Computed values

crystal, symmetry, system, theory, substitution energy E_sub [eV]
K2Sn2S5, #15, "substitutional chlorine impurity at the sulfur site (ClS) (site 1 of 3), 1/20 substitution", MACE-MPA-0+D3(BJ) (machine-learned potential), -0.5
ordered Mg0.75Zn0.25O, #215, "substitutional nitrogen impurity at the oxygen site (NO), 1/16 substitution", MACE-MPA-0 (machine-learned potential), 5.4